{"formula": "Ti2Mn3Si", "sg": "R-3m", "xc": "DFT-r2SCAN", "total density of states (TDOS) at EF [per eV per atom]": 0.58}